DFT results

Crystal, Space group, Functional, Remark, Result
Pb2Si6C5Ge3, P3m1, GFN1-xTB (tight binding), -, conventional cell volume 267.2 Å³; number of atoms in the cell 16
ScNi2Ge3, I4/mmm, r2SCAN, -, volume of the unit cell (24 atoms) 371.4 Å³
LiPrAl2, Cmcm, r2SCAN, -, unit cell volume (16 atoms) 342.7 Å³
Rb6HCl3, P3m1, r2SCAN+rVV10, -, unit cell volume (Z = 1) 432.3 Å³
AuAg, R-3m, BEEF-vdW, -, "conventional cell volume (hexagonal axes, Z = 3) 111.2 Å³"
Nb2Co, I4/mcm, optB88-vdW, -, cell volume 186.9 Å³; number of atoms in the cell 12
SmFe4Al8, I4/mmm, PBE, -, unit cell volume (26 atoms) 384.8 Å³
Ce2HfSe5, Pnma, r2SCAN, -, volume of the conventional unit cell (Z = 4) 789.1 Å³
AgBi2GaO5, P21/c, r2SCAN+rVV10, -, unit cell volume (36 atoms) 536.4 Å³
MoNi3, R-3m, PBEsol, -, "unit-cell volume (hexagonal axes, 12 atoms) 141.7 Å³"
YZn2SbO6, R3, r2SCAN, -, "unit cell volume (hexagonal axes, 30 atoms) 357.5 Å³"
LaMg2Si2, P4/mmm, r2SCAN, -, unit cell volume 108.2 Å³; number of atoms in the cell 5
MoFe3Co, P1, EAM (force field), -, unit cell volume 61.63 Å³; number of formula units Z 1
Mn3N, P6_322, optB86b-vdW, not the ground state, conventional cell volume (8 atoms) 76.61 Å³; volume per atom 9.576 Å³
LaYON, R3m, r2SCAN+rVV10, -, "cell volume (hexagonal axes, 12 atoms) 188.5 Å³"
Eu3MnCoC6, P63/m, PBE+U, -, unit cell volume 310.6 Å³; number of atoms in the cell 22; volume per atom 14.12 Å³
Cd2Sn3O8, C2/m, r2SCAN, -, cell volume 353.3 Å³; number of formula units Z 2
Lu2HgSiO6, P4_2/nnm, r2SCAN+rVV10, -, volume of the conventional unit cell (20 atoms) 245.2 Å³
CaTe, F-43m, r2SCAN+rVV10, -, cell volume 349.6 Å³; number of atoms in the cell 8
TaNbC2, C2/m, SevenNet-l3i5 (machine-learned potential), -, cell volume 181.5 Å³; number of formula units Z 4
MgZn2O3, Pmn2_1, rigid-ion Morse (force field), -, volume of the unit cell (Z = 2) 141.7 Å³
ZrMoP, P-62m, r2SCAN, -, cell volume 143.6 Å³; number of atoms in the cell 9
LaCuAl3, I4mm, PBEsol, -, conventional cell volume (Z = 2) 191.9 Å³
BaHfS3 (barium hafnium sulfide), Cmcm, PBEsol, -, volume of the conventional unit cell 508.3 Å³; number of formula units Z 4; volume per atom 25.42 Å³
AlHF2, C2/c, r2SCAN, -, unit cell volume 162.4 Å³; number of formula units Z 4
Hf3TaSe4Te4, Cm, r2SCAN+D3(BJ), -, volume of the unit cell (24 atoms) 652.2 Å³; volume per atom 27.17 Å³
CoV2Cl6, Pnn2, r2SCAN+U+rVV10, -, unit cell volume (18 atoms) 378.0 Å³
SnPb2Si13, P-42m, SG4, -, unit-cell volume 360.8 Å³; number of atoms in the cell 16; volume per atom 22.55 Å³
Mg3TaPd4, P4/mmm, HSE06, -, cell volume (Z = 1) 126.1 Å³
SrScIn, P4/nmm, r2SCAN, -, cell volume 194.2 Å³; number of formula units Z 2
RbCd2Bi2, Pnma, LDA, -, unit-cell volume 623.6 Å³; number of formula units Z 4
Nb2CoIr3, R-3m, MS-PBEl, doubtful, "unit cell volume (hexagonal axes, 18 atoms) 268.1 Å³; volume per atom 14.89 Å³"